DFT results

- rhombohedral SbI3 (R-3): rev-vdW-DF2 unit cell volume (hexagonal axes, Z = 6) 986.9 Å³, volume per atom 41.12 Å³
- La2NiZnB (P4/mmm, no. 123): DFT (LDA) unit-cell volume 105.9 Å³, number of formula units Z 1